According to r²SCAN, ScNi₈ [#139] has a d_NN(Ni–Ni) of 2.42 Å and a nearest-neighbour bond length d(Sc–Ni) of 2.57 Å.
At the r2SCAN + spin-orbit coupling level, p-type carriers in Sn₃S₄ [#12] (remark: The undoped crystal's own electrons and holes change the coefficient by 10 μV/K or more up to 10¹⁸ per cm³ at 600 K and up to 10¹⁹ at 900 K, and the second set's often at heavier doping and lower temperature too. Those values, of which some even have their sign reversed, hang on the gap, and on giving electrons and holes the same relaxation time. r2SCAN usually makes a gap too narrow. HSE06 gives these bands a gap of 0.73 eV) shows a highest power factor normalised by the relaxation time at room temperature with a Seebeck coefficient of magnitude no less than 100 microvolts per K of 4.0 ×10¹⁰ W/(m K² s) and a highest power factor normalised by the relaxation time at 600 K with a Seebeck coefficient of magnitude no less than 100 microvolts per K of 23 ×10¹⁰ W/(m K² s).
At the r²SCAN level, the (101) surface of LiBiF4 [I41/a] (ending in F over Li, from the bulk band edges) shows a CBM depth below vacuum of 2.45 eV.
At the r²SCAN level, LiCrO2 [Pnma] (temperature: 300, grain: 20) (remark: without scattering by spins) shows a LTC in the direction of easiest heat flow at room temperature from the phonon Boltzmann equation at the r2SCAN level of 19.67 W m-1 K-1, a direction-averaged phonon thermal conductivity of the isotopically pure crystal at room temperature from the Boltzmann transport equation with r2SCAN of 14.82 W m-1 K-1, a r2SCAN-BTE κ_l ∥ a at room temperature of 12.30 W m-1 K-1, a κ_L along b at room temperature (r2SCAN, phonon BTE) of 19.67 W m-1 K-1 and a lattice thermal conductivity κ_L in the c direction at room temperature from the phonon BTE with the r2SCAN functional of 11.80 W m-1 K-1.
At the r²SCAN level, In₃AlP₂As₂ [#38] shows a wavenumber of the lowest-lying optical phonon at the Brillouin zone centre (negative if imaginary) of 47.84 1/cm.
At the GGA-PBEsol level, AcMgCdAl₂ [#131] shows a G of 41 GPa and an elastic modulus of 101 GPa.
At the r²SCAN level, La3O2F5 [Pnma] shows an elastic modulus c44 of 23.4 GPa, an elastic modulus c55 of 43.7 GPa and an elastic modulus c66 of 36.0 GPa.
According to r²SCAN, Zr₄MnCu [#97] has a heat of formation of -0.05 eV atom⁻¹.
According to r2SCAN+rVV10 with HSE06 band edges, Cd vacancy in HgCd2Se3 [Cc] (site 4a at 0.0 0.25 0.5, in the growth that favours it most) (remark: further charges may be stable) has a formation energy for E_F in the middle of the band gap of 1.71 eV.
At the r2SCAN shifted to the HSE06 gap level, SrThN₂ [#166] shows a RI at 589 nm (polarization ⊥ c) of 2.99 and a c-axis refractive index at 589 nm of 2.66.
According to r2SCAN+rVV10, the I4̄2d MgGeAs₂ (001)/P6₃mc InN (112̄0) interface has a minimum interfacial distance of 1.96 Å.
At the r2SCAN+rVV10 level, Fm-3m Cu(110) on I-42d CdSnP2(101), fit 3 shows a minimum interfacial distance of 2.27 Å and an interface dipole barrier of 0.240 eV.